Computed values

compound & symmetry & case & theory & remark & result & experiment \\
\hline
orthorhombic Ba2 Cu1 Ge1 Si2 & Pmm2 & - & r2SCAN+rVV10 & - & ρ 5.11 g/cm3; E_hull (compound itself excluded from the hull) 42 meV atom⁻¹; cohesive energy per atom 4.22 eV/atom; electronic density of states at the Fermi level N(EF) 0.42 per eV per atom & - \\
monoclinic Co1 Cr2 Ga1 & P2/m & - & r2SCAN meta-GGA & - & ρ 7.65 g/cm3; E_hull (compound itself excluded from the hull) 0 meV atom⁻¹; cohesive energy per atom 3.73 eV/atom; electronic density of states at the Fermi level N(EF) 0.37 per eV per atom & - \\
tetragonal Al1 Hf6 P2 & P4/ncc & - & r2SCAN+rVV10 & - & ρ 11.73 g/cm3; E_hull (compound itself excluded from the hull) -31 meV atom⁻¹; cohesive energy per atom 6.57 eV/atom; electronic density of states at the Fermi level N(EF) 0.23 per eV per atom & - \\
orthorhombic Ba1 In2 & Imma & - & r2SCAN meta-GGA & - & ρ 6.23 g/cm3; cohesive energy per atom 2.93 eV/atom; electronic density of states at the Fermi level N(EF) 0.184 per eV per atom & - \\
Ti2Ru2Si & P63/mmc & - & r2SCAN meta-GGA & - & ρ 7.73 g/cm3; E_hull (compound itself excluded from the hull) 64 meV atom⁻¹; cohesive energy per atom 6.16 eV/atom & - \\
TiTaBi2 & C2/m & - & r2SCAN+rVV10 & - & ρ 12.07 g/cm3; E_hull (compound itself excluded from the hull) 67 meV atom⁻¹; cohesive energy per atom 4.68 eV/atom; electronic density of states at the Fermi level N(EF) 0.46 per eV per atom & - \\
orthorhombic B4 Fe1 W4 & Amm2 & - & r2SCAN meta-GGA & - & ρ 14.90 g/cm3; E_hull (compound itself excluded from the hull) 8 meV atom⁻¹; cohesive energy per atom 7.18 eV/atom; electronic density of states at the Fermi level N(EF) 0.38 per eV per atom & - \\
tetragonal Fe1 Ga1 N2 & I-42d & - & r2SCAN meta-GGA & - & ρ 5.63 g/cm3; E_hull (compound itself excluded from the hull) 61 meV atom⁻¹; cohesive energy per atom 4.61 eV/atom & - \\
trigonal copper barium tin selenide & P3_121 & - & r2SCAN+rVV10 & - & ρ 5.55 g/cm3; E_hull (compound itself excluded from the hull) 10 meV atom⁻¹; cohesive energy per atom 3.96 eV/atom & BaCu2SnSe4 (orthorhombic, Ama2): density 5.555 g/cm³ (calculated from X-ray cell) \\
Al3BAs4 & Cm & - & r2SCAN meta-GGA & - & ρ 3.970 g/cm3; mean nearest-neighbor separation 2.276 angstrom; unit cell dimension b 3.844 angstrom; c-axis lattice parameter 6.738 angstrom; angle β between the conventional lattice vectors a and c 99.50 deg; average of the 4 shortest interatomic distances from the Al site 2.438 angstrom & - \\
triclinic Ac8 O24 Tm1 Y7 & P-1 & - & r2SCAN meta-GGA & - & ρ 7.80 g/cm3; E_hull (compound itself excluded from the hull) 1 meV atom⁻¹ & - \\
rhombohedral Eu1 Mo6 S8 & R-3 & - & r2SCAN meta-GGA & - & ρ 5.78 g/cm3 & - \\
CuCd2InSe4 & I-42m & - & r2SCAN+rVV10 & - & ρ 5.69 g/cm3; E_hull (compound itself excluded from the hull) 8 meV atom⁻¹; cohesive energy per atom 3.15 eV/atom & - \\
CsPtHg3 & Pm-3m & - & r2SCAN meta-GGA & - & ρ 9.98 g/cm3; E_hull (compound itself excluded from the hull) -58 meV atom⁻¹; cohesive energy per atom 1.90 eV/atom; electronic density of states at the Fermi level N(EF) 0.31 per eV per atom & - \\
trigonal Hg1 Te2 Zn1 & P3m1 & - & HSE06 hybrid DFT & - & ρ 6.726 g/cm3; mean nearest-neighbor separation 2.726 angstrom; lattice parameter a 4.483 angstrom; c-axis lattice parameter 14.78 angstrom; average of the 4 shortest interatomic distances from the Te site 2.756 angstrom & - \\
a-Zn0.57In0.18Ga0.17Sn0.08O1.26 & - & - & r2SCAN+rVV10 & a learned potential made the glass & mass density 5.925 g/cm3; elastic modulus 100.278 GPa; average coordination number of the cations 4.674; mean bond length 2.019 angstrom; energy of formation -1.696 eV/atom & - \\
rhombohedral magnesium hafnate & R3c & - & DFT (PBEsol) & - & ρ 7.349 g/cm3; mean nearest-neighbor separation 2.032 angstrom; lattice parameter a 5.263 angstrom; c-axis lattice parameter 14.18 angstrom; average of the 6 shortest interatomic distances from the Mg site 2.126 angstrom & - \\
a-SnInOx (Sn:In = 61:39) & - & - & r2SCAN+rVV10 & a learned potential made the glass & mass density 6.76 g/cm3 & - \\
rhombohedral gallium(II) sulfide & R-3m & - & r2SCAN+D4 & - & ρ 3.90 g/cm3; E_hull (compound itself excluded from the hull) 5 meV atom⁻¹ & GaS (hexagonal (lamellar), P63/mmc): density 3.86 g/cm³ \\
monoclinic Ge1 La2 O8 Ru1 & C2 & - & r2SCAN meta-GGA & - & ρ 5.99 g/cm3 & - \\
rhombohedral Ca1 Cd1 Se2 & R-3m & - & r2SCAN meta-GGA & - & ρ 5.221 g/cm3; mean nearest-neighbor separation 2.890 angstrom; lattice parameter a 4.141 angstrom; c-axis lattice parameter 19.94 angstrom; average of the 6 shortest interatomic distances from the Cd site 2.868 angstrom & - \\
Ta2W2O9 & C2/m & - & r2SCAN+U & - & ρ 8.11 g/cm3; E_hull (compound itself excluded from the hull) 115 meV atom⁻¹ & - \\
orthorhombic Ce1 O7 Pa2 & Immm & - & r2SCAN+rVV10 & - & ρ 9.98 g/cm3; E_hull (compound itself excluded from the hull) 123 meV atom⁻¹; cohesive energy per atom 7.53 eV/atom & - \\
rhombohedral Mg5 N8 Ta3 & R-3m & - & r2SCAN meta-GGA & - & ρ 7.78 g/cm3; E_hull (compound itself excluded from the hull) 36 meV atom⁻¹; cohesive energy per atom 5.72 eV/atom; electronic density of states at the Fermi level N(EF) 0.16 per eV per atom & - \\
CrSi31O64 & C2 & - & r2SCAN meta-GGA & - & ρ 2.34 g/cm3; E_hull (compound itself excluded from the hull) 20 meV atom⁻¹; cohesive energy per atom 6.41 eV/atom & - \\
a-Si0.42Al0.4Zr0.18O1.8 & - & - & r2SCAN+rVV10 & a learned potential made the glass & mass density 3.04 g/cm3 & - \\
amorphous Ge43Se38Te19 & - & - & r2SCAN+rVV10 & a learned potential made the glass & mass density 4.893 g/cm3; elastic modulus 24.477 GPa; CN_avg 2.827; mean bond length 2.523 angstrom; energy of formation -0.091 eV/atom & - \\
tetragonal Ga1 Mn2 Ni1 & P4/nmm & - & r2SCAN meta-GGA & - & ρ 7.52 g/cm3; E_hull (compound itself excluded from the hull) 52 meV atom⁻¹; cohesive energy per atom 3.73 eV/atom; electronic density of states at the Fermi level N(EF) 0.37 per eV per atom & - \\
tetragonal In5 Mg2 O2 Y1 & I4/mmm & - & r2SCAN meta-GGA & - & ρ 5.432 g/cm3; mean nearest-neighbor separation 2.560 angstrom; lattice parameter a 7.064 angstrom; c-axis lattice parameter 9.111 angstrom; Y–neighbour distance averaged over the 2 closest atoms 2.140 angstrom; In–neighbour distance averaged over the 2 closest atoms 2.484 angstrom & - \\
InBi & F-43m & - & r2SCAN+rVV10 & - & ρ 7.10 g/cm3; cohesive energy per atom 2.64 eV/atom; electronic density of states at the Fermi level N(EF) 0.02 per eV per atom & - \\
cubic Ba1 Nb1 S3 & Pm-3m & +1.5% (001) biaxial strain & r2SCAN meta-GGA & - & ρ 4.581 g/cm3; mean nearest-neighbor separation 2.647 angstrom; shortest S–X distance (X in the first shell) 2.414 angstrom; first-shell S bond distance (max.) 2.475 angstrom; strain component in the direction normal to (001) -1.013 % & - \\
rhombohedral Ag2 Cd2 Te3 & R-3m & - & r2SCAN meta-GGA & - & ρ 6.28 g/cm3; E_hull (compound itself excluded from the hull) 113 meV atom⁻¹; cohesive energy per atom 2.35 eV/atom; electronic density of states at the Fermi level N(EF) 0.09 per eV per atom & - \\